Computed values

Q: What does SevenNet-0 (machine-learned potential) give for Ge1 La2 Ni8 Si1 (Immm, orthorhombic)?
A: The frequency of the lowest Γ-point optical mode (negative values denote imaginary frequencies) is 48.51 cm^-1.

Task: estimate the PET-MAD-S 1.6 (machine-learned potential) result for NaBO$_{2}$ (sodium metaborate) (I$\bar{4}$2d, tetragonal).
Answer: frequency of the lowest Γ-point optical mode (negative values denote imaginary frequencies) 174.4 cm^-1

Task: estimate the MACE-MPA-0 (machine-learned potential) result for Cu1 In1 Sb1 (Fmmm, orthorhombic).
Answer: frequency of the lowest Γ-point optical mode (negative values denote imaginary frequencies) 32.66 cm^-1

Q: What does r²SCAN give for Ge1 Si1 Zr4 (I422, tetragonal) ((100)-plane biaxial strain: -4.5%, cell clamped out of plane)?
A: The frequency of the lowest Γ-point optical mode (negative values denote imaginary frequencies) is 147.2 cm^-1.